First-principles data

lithium calcium lanthanum nitride (LiCaLaN2) (P3m1) by a learned potential, harmonic, on a structure that the potential relaxed and DFT didn't => upper-to-lower edge frequency ratio of the lowest phonon band gap (machine-learning potential, 1 if no gap) 1, zero-point vibrational energy (ZPVE) from a machine-learning interatomic potential 52.2 meV atom⁻¹, MLIP vibrational entropy S_vib at 298 K 116.5 J/(mol K)
Ti4N5 (I4/m) by a learned potential, harmonic, on a structure that the potential relaxed and DFT didn't => upper-to-lower edge frequency ratio of the lowest phonon band gap (machine-learning potential, 1 if no gap) 1, zero-point vibrational energy (ZPVE) from a machine-learning interatomic potential 77.0 meV atom⁻¹, MLIP vibrational entropy S_vib at 298 K 130.5 J/(mol K)
strontium cadmium arsenide (Sr2CdAs2) (Cmc21), element: Sr by PET-OMAD, harmonic (on a structure that the potential relaxed and DFT didn't) => upper-to-lower edge frequency ratio of the lowest phonon band gap (machine-learning potential, 1 if no gap) 1, zero-point vibrational energy (ZPVE) from a machine-learning interatomic potential 21.9 meV atom⁻¹, MLIP vibrational entropy S_vib at 298 K 207.5 J/(mol K), harmonic heat capacity at 298 K by a learned potential 121.0 J/(mol K), Sr-projected average phonon frequency ⟨ω⟩ (ML potential) 110 cm-1, rms displacement of Sr along one axis at 298 K from a machine-learned potential 0.111 Å
Cu2P2SeS (P21) by a learned potential, harmonic, on a structure that the potential relaxed and DFT didn't => upper-to-lower edge frequency ratio of the lowest phonon band gap (machine-learning potential, 1 if no gap) 1.06, zero-point vibrational energy (ZPVE) from a machine-learning interatomic potential 42.5 meV atom⁻¹, MLIP vibrational entropy S_vib at 298 K 176.4 J/(mol K)
sodium nickel fluoride (NaNiF3) (R3) by a learned potential, harmonic, on a structure that the potential relaxed and DFT didn't => upper-to-lower edge frequency ratio of the lowest phonon band gap (machine-learning potential, 1 if no gap) 1, zero-point vibrational energy (ZPVE) from a machine-learning interatomic potential 47.0 meV atom⁻¹, MLIP vibrational entropy S_vib at 298 K 133.0 J/(mol K)
KC9 (R-3m) by PET-MAD, harmonic (on a structure that the potential relaxed and DFT didn't) => upper-to-lower edge frequency ratio of the lowest phonon band gap (machine-learning potential, 1 if no gap) 1, zero-point vibrational energy (ZPVE) from a machine-learning interatomic potential 128.8 meV atom⁻¹, MLIP vibrational entropy S_vib at 298 K 103 J/(mol K), harmonic heat capacity at 298 K by a learned potential 119 J/(mol K)
KZn4As3 (Cmcm) by PET-MAD, harmonic (on a structure that the potential relaxed and DFT didn't) => upper-to-lower edge frequency ratio of the lowest phonon band gap (machine-learning potential, 1 if no gap) 1, zero-point vibrational energy (ZPVE) from a machine-learning interatomic potential 23.8 meV atom⁻¹, MLIP vibrational entropy S_vib at 298 K 324.0 J/(mol K), harmonic heat capacity at 298 K by a learned potential 192.0 J/(mol K)
Cs2GeI3Cl (Cmc21) by a learned potential, harmonic, on a structure that the potential relaxed and DFT didn't => upper-to-lower edge frequency ratio of the lowest phonon band gap (machine-learning potential, 1 if no gap) 1.08, zero-point vibrational energy (ZPVE) from a machine-learning interatomic potential 14.0 meV atom⁻¹, MLIP vibrational entropy S_vib at 298 K 387.8 J/(mol K)
iron iridium silicide (Fe2IrSi) (F-43m) by a learned potential, harmonic, on a structure that the potential relaxed and DFT didn't => upper-to-lower edge frequency ratio of the lowest phonon band gap (machine-learning potential, 1 if no gap) 1.34, zero-point vibrational energy (ZPVE) from a machine-learning interatomic potential 39.7 meV atom⁻¹, MLIP vibrational entropy S_vib at 298 K 111.2 J/(mol K)
NaSbF6 (P312) by a learned potential, harmonic, on a structure that the potential relaxed and DFT didn't => upper-to-lower edge frequency ratio of the lowest phonon band gap (machine-learning potential, 1 if no gap) 1.07, zero-point vibrational energy (ZPVE) from a machine-learning interatomic potential 56.2 meV atom⁻¹, MLIP vibrational entropy S_vib at 298 K 208.8 J/(mol K)
Cs2Rb2CdP2 (R-3m), element: Rb by PET-OMAD, harmonic (on a structure that the potential relaxed and DFT didn't) => upper-to-lower edge frequency ratio of the lowest phonon band gap (machine-learning potential, 1 if no gap) 1.25, zero-point vibrational energy (ZPVE) from a machine-learning interatomic potential 17.6 meV atom⁻¹, MLIP vibrational entropy S_vib at 298 K 358.4 J/(mol K), harmonic heat capacity at 298 K by a learned potential 169.4 J/(mol K), Rb-projected average phonon frequency ⟨ω⟩ (ML potential) 60 cm-1, rms displacement of Rb along one axis at 298 K from a machine-learned potential 0.198 Å
gadolinium osmium iridium hydride (Gd2OsIrH4) (Amm2), element: H by a learned potential, harmonic, on a structure that the potential relaxed and DFT didn't => upper-to-lower edge frequency ratio of the lowest phonon band gap (machine-learning potential, 1 if no gap) 4.53, zero-point vibrational energy (ZPVE) from a machine-learning interatomic potential 119.4 meV atom⁻¹, MLIP vibrational entropy S_vib at 298 K 177.6 J/(mol K), H-projected average phonon frequency ⟨ω⟩ (ML potential) 1173 cm-1, rms displacement of H along one axis at 298 K from a machine-learned potential 0.142 Å